Benchmark for FeB-type TiB

Band gap
- calculated, DFT (PBE): 0.00 eV
- calculated, r2SCAN+SOC: 0.00 eV
- calculated, BEEF-vdW: 0.00 eV
- calculated, DFT-LDA: 0.00 eV
- calculated, MVS: 0.00 eV
- calculated, MS1: 0.00 eV
- calculated, optB86b-vdW: 0.00 eV
- calculated, HSE06 hybrid DFT: 0.00 eV
- calculated, v2-sregTM: 0.00 eV
- calculated, DFT (PBEsol): 0.00 eV
- calculated, PBEsol+SOC: 0.00 eV
- calculated, PBE+rVV10L: 0.00 eV
- calculated, rev-vdW-DF2: 0.00 eV
- calculated, r2SCAN meta-GGA: 0.00 eV
- experiment: 0 eV (a metal, no gap)

Resistivity at 300 K
- calculated, DFT (PBEsol): 15.22 μΩ cm
- calculated, r2SCAN meta-GGA: 15.96 μΩ cm
- experiment: 40 μΩ cm (293 K)

Entropy at 300 K
- calculated, DFT (PBEsol): 27.46 J/(K mol TiB)
- calculated, r2SCAN meta-GGA: 27.48 J/(K mol TiB)
- calculated, PET-OMAD-S (machine-learned potential): 28.08 J/(K mol TiB)
- experiment: 30 J/(mol K) (standard entropy, 298 K)
- experiment: 24.24 J/(mol K) (standard entropy, 298 K)